Calculated properties

| Compound | Symmetry | Theory | Remark | Result |
|---|---|---|---|---|
| NiAgB2F8 | P-3m1 | DFT-PBEsol | - | cell volume V (Z = 1) 157.9 Å³; volume per atom 13.16 Å³ |
| ZrNbAl6 | C2/m | DFT-PBEsol | - | cell volume V 263.0 Å³; number of atoms in the cell 16 |
| Ge2Sb2STe4 | Cm, monoclinic | PET-OMAD-S (machine-learned potential) | - | cell volume V (18 atoms) 518.7 Å³; volume per atom 28.82 Å³ |
| C5H10N2S2 | C2/c | HSE06+D3 | - | cell volume V (Z = 4) 692.4 Å³ |
| Si2Te3S | P1 | r2SCAN+D3(BJ) | - | cell volume V (6 atoms) 198.1 Å³ |
| SrCuScS3 | P21/m | DFT-r2SCAN | - | cell volume V 249.8 Å³; number of formula units Z 2; volume per atom 20.82 Å³ |
| CsKH6HfO6 | R3 | DFT-PBE | doubtful: it relaxed to a cell whose proportions differ from the given one's by over 8% | cell volume V (hexagonal axes, 45 atoms) 552.8 Å³ |
| Ni6ZnGe | P-6m2, hexagonal | DFT-r2SCAN | - | cell volume V (Z = 1) 88.24 Å³ |
| CrGa2Te4 | P-3m1, trigonal | rVV10 | - | cell volume V (7 atoms) 213.9 Å³ |
| BaAg2SiSe4 | I-42m, tetragonal | PET-MAD-S 1.6 (machine-learned potential) | - | cell volume V (16 atoms) 420.3 Å³; volume per atom 26.27 Å³ |
| Ca3ZnO | Imma, orthorhombic | DFT-r2SCAN | - | cell volume V 442.4 Å³; number of atoms in the cell 20 |
| Ba2HgTeO6 | R-3, rhombohedral | r2SCAN+rVV10 | - | cell volume V (hexagonal axes) 450.3 Å³; number of formula units Z 3 |
| ordered Cd0.2Zn0.8Te | I-4m2, tetragonal | PET-OMat-S (machine-learned potential) | - | cell volume V 616.9 Å³; number of atoms in the cell 20 |
| HgSn4S5 | I4/mmm | DFT-PBEsol | - | cell volume V (Z = 2) 458.8 Å³ |
| KFe4(PO4)3 | P2_1/c, monoclinic | r2SCAN+U | - | cell volume V 1022 Å³; number of atoms in the cell 80 |
| Sn3P4 | P6_3/m, hexagonal | DFT-PBE | - | cell volume V 422.8 Å³; number of atoms in the cell 14; volume per atom 30.20 Å³ |
| ordered TiReSe3.5Te0.5 | Pm, monoclinic | PBE+D3(BJ) | - | cell volume V (12 atoms) 248.3 Å³ |
| Cs2SrSn2S4 | C2/m, monoclinic | DFT-PBEsol | - | cell volume V (18 atoms) 559.9 Å³ |
| C14 Laves phase ThTc2 | - | DFT-r2SCAN | - | cell volume V 231.7 Å³; number of atoms in the cell 12; volume per atom 19.31 Å³ |
| BaPdAs2 | Cmcm, orthorhombic | DFT-PBEsol | - | cell volume V (16 atoms) 363.8 Å³; volume per atom 22.74 Å³ |
| W2Al | P-3m1 | HISS+SOC | - | cell volume V 45.94 Å³; number of formula units Z 1 |
| Zr2Co2NiPd | C2/m, monoclinic | EAM (force field) | - | cell volume V 180.4 Å³; number of formula units Z 2 |
| carbon | Fd-3m, cubic | SCC-DFTB+LJ (tight binding) | - | cell volume V 45.96 Å³; number of atoms in the cell 8 |
| Sr2PbB3P3O15 | C2 | PET-OMat-S (machine-learned potential) | - | cell volume V (48 atoms) 580.6 Å³; volume per atom 12.10 Å³ |